First-principles data

| Formula | Symmetry | Method | Remark | Result |
|---|---|---|---|---|
| TaZnGa2 | P4/mmm | DFT-r2SCAN | - | total magnetic moment 0.00 μB/formula unit |
| NaV2O4 | P2/m | DFT-r2SCAN | the magnetic order is undecided | magnetic moment per formula unit 3.00 μB |